First-principles data

At the TASK level, ZrSc₈P₆ (R-3) (at 1.5 GPa) shows a density of states within about 0.4 eV of the Fermi level of 0.390 states/eV per atom. At the HSEsol+SOC level, the Zn_{Pd} defect in PdLaP (P6₃/mmc) (1 out of 8) (remark: doubtful) shows a density of states within about 0.4 eV of the Fermi level of 0.380 states/eV per atom. According to LDA, MoTa₃Se₆Te₂ (Pmm2) has a density of states within about 0.4 eV of the Fermi level of 0.653 states/eV per atom. At the r2SCAN+SOC level, RhV₂ (C2/m) shows a density of states within about 0.4 eV of the Fermi level of 0.972 states/eV per atom. At the PBEsol level, the Sb_{Si} defect in YSi₂ (yttrium disilicide) (P6/mmm) (1 out of 24) shows a density of states within about 0.4 eV of the Fermi level of 0.513 states/eV per atom. At the r2SCAN+SOC level, AuBa₂ (Fd-3m) shows a density of states within about 0.4 eV of the Fermi level of 0.916 states/eV per atom. At the PBEsol level, the Hf_{Ti} defect (site 2 of 3) in Ti₃Ta₄C₇ (R3m) (16.7% Hf substitution) shows a density of states within about 0.4 eV of the Fermi level of 0.284 states/eV per atom. At the HSE06 level, PtSrGe₃ (Fmm2) shows a density of states within about 0.4 eV of the Fermi level of 0.275 states/eV per atom. According to MS-PBEl, BaSrPd2Zn2 (P-3m1) has a density of states within about 0.4 eV of the Fermi level of 0.412 states/eV per atom. According to r2SCAN+rVV10, the V_{Al}× defect (next to 2 Al and 3 Ni) in Al₃NiY₃ (P-1) (28 atoms/cell) has a density of states within about 0.4 eV of the Fermi level of 0.764 states/eV per atom. According to PBEsol, CuRbTe₃ (C2/c) has a density of states within about 0.4 eV of the Fermi level of 0.384 states/eV per atom. At the vdW-DF2 level, Cu₂AgI₄ (I-4) shows a density of states within about 0.4 eV of the Fermi level of 0.757 states/eV per atom. At the OFR2 level, Al₂B₅N₄As₃ (Imm2) (keeping the Al₂B₅N₄P₃ lattice) shows a density of states within about 0.4 eV of the Fermi level of 0.181 states/eV per atom. According to rVV10, TaNbSi2P2 (P4mm) has a density of states within about 0.4 eV of the Fermi level of 0.233 states/eV per atom. According to r2SCAN, Cu₃Mo (Pmmn) has a density of states within about 0.4 eV of the Fermi level of 0.809 states/eV per atom. At the WC level, Zr5BSn3 (P63/mcm) shows a density of states within about 0.4 eV of the Fermi level of 0.621 states/eV per atom. According to PBEsol, Al₄CuZnO₈ (F-43m) has a density of states within about 0.4 eV of the Fermi level of 0.245 states/eV per atom, a spin polarisation near the Fermi level of -77.84 % and a largest spin moment on one atom of 0.606 μB. According to r2SCAN, the Sn_{Ca}× defect in SnGa₆AgCa₂ (P-4m2) (30 atoms/cell) has a density of states within about 0.4 eV of the Fermi level of 0.250 states/eV per atom. At the LDA level, the In_{Co} defect in γ′-Co₃Ta (1 out of 24) shows a density of states within about 0.4 eV of the Fermi level of 1.044 states/eV per atom. At the r2SCAN+rVV10 level, the V_{Ni}× defect (site 2 of 2) in InNi₆Sb (P-6m2) (24 atoms/cell) shows a density of states within about 0.4 eV of the Fermi level of 0.870 states/eV per atom. At the rev-vdW-DF2 level, a neutral Zr vacancy (site 1 of 2) in HfZrSe2Te2 (P3m1) (48-atom cell) (remark: doubtful: the cell, or its vacuum, may be too small for this result) shows a density of states within about 0.4 eV of the Fermi level of 0.269 states/eV per atom. At the HSE12s+SOC level, ZnAuBa (Cmcm) shows a density of states within about 0.4 eV of the Fermi level of 0.540 states/eV per atom. At the LDA level, Si substituting for Ge in Cu2HgGeSe3Te (Cm) (1 in 4) shows a density of states within about 0.4 eV of the Fermi level of 0.160 states/eV per atom. At the rMS-RPBEl level, the Pt_{Ni} defect in hcp nickel (P6₃/mmc) (1 out of 36) shows a density of states within about 0.4 eV of the Fermi level of 1.307 states/eV per atom, a spin polarisation near the Fermi level of -71.77 %, a net spin moment of the cell of 23.82 μB and a largest spin moment on one atom of 0.751 μB. According to HSE06, the W_{Hf} defect in Hf₂S (dihafnium sulfide) (P-3m1) (1 out of 18) has a density of states within about 0.4 eV of the Fermi level of 0.341 states/eV per atom. At the WC level, IrO2 (P42/mnm) shows a density of states within about 0.4 eV of the Fermi level of 0.470 states/eV per atom. At the LDA level, Ag3SiTe4 (Pmn21) shows a density of states within about 0.4 eV of the Fermi level of 0.538 states/eV per atom. At the HSE06 level, FeCaSrBaO₆ (I-4m2) (remark: doubtful: the run may have ended in a false, metastable or unconverged electronic or spin state) shows a density of states within about 0.4 eV of the Fermi level of 0.240 states/eV per atom and a spin polarisation near the Fermi level of -99.31 %. According to LDA, a sheet of PdV2Te6 has a density of states within about 0.4 eV of the Fermi level of 0.534 states/eV per atom. According to optB86b-vdW, HfZrCoNi (Amm2) has a density of states within about 0.4 eV of the Fermi level of 0.791 states/eV per atom. According to HSE06, the Zr_{Mo} defect in MoP₂ (molybdenum diphosphide) (Cmc2₁) (1 out of 12) has a density of states within about 0.4 eV of the Fermi level of 0.135 states/eV per atom. At the TM level, Y₂BaSe₃ (P-3m1) (ordered C2/m structure) shows a density of states within about 0.4 eV of the Fermi level of 0.446 states/eV per atom.